Calculated properties

Q: What does r2SCAN meta-GGA give for GaAl4 (space group I4/mmm)?
A: The spin polarisation of the current, negative for the minority spin is 0.00 %, the lowest plasma frequency of any direction is 11.40 eV, the highest plasma frequency of any direction is 11.54 eV, the resistivity times mean free path is 6.0 10⁻¹⁶ Ω m², the resistivity times mean free path, along the best axis is 5.9 10⁻¹⁶ Ω m² and the resistivity times mean free path, along the worst axis is 6.1 10⁻¹⁶ Ω m².